Simulation summary

| crystal | functional | result |
|---|---|---|
| heazlewoodite-type nickel subselenide | DFT-r2SCAN | mean force-constant self-term for Ni 137 N/m; mean force-constant self-term for Se 170 N/m |
| C-type promethia | DFT-r2SCAN | mean force-constant self-term for Pm 229 N/m; mean force-constant self-term for O 146 N/m |